{"compound": "LaNiAs2", "space_group": "I-4m2", "method": "DFT-r2SCAN", "remark": "metallic, and in good metals electrons carry most of the heat", "Pugh ratio (K/G)": 1.66, "longitudinal elastic wave velocity (vl) [km/s]": 5.05, "S-wave velocity VS [km/s]": 2.92, "average speed of sound [km/s]": 3.24, "θD [K]": 353, "κL,min [W/mK]": 0.81}
{"compound": "Cu3Zn", "space_group": "P-6m2", "method": "HSE12s", "calculated band gap [eV]": 0.00}